First-principles data

With r2SCAN meta-GGA, we obtain for Sr3PdGa3 (space group C2/m) a formation enthalpy of -0.55 eV/atom.
With r2SCAN+U, we obtain for AlCr2VO6 (space group R3, no. 146) (at T = 300 K) a median mean free path Λ of thermal energy carriers of 69 nm, a median group velocity v_g of the heat carriers of 4.8 km/s and a κ-weighted median phonon relaxation time of 13 ps.
With r2SCAN+rVV10 with HSE06 band edges, we obtain for P substituting for S (PS) in Se2S (space group C2, no. 5) a luminescence band width at room temperature for capture of an electron by the defect with charge 0 of 0.23 eV.
Calculations on Ti2ZrSe5Te (space group P3m1, no. 156) (+3% (0001) biaxial strain, out-of-plane dimension fixed) with HSE06 hybrid DFT yield a theoretical E_gap of 0.00 eV.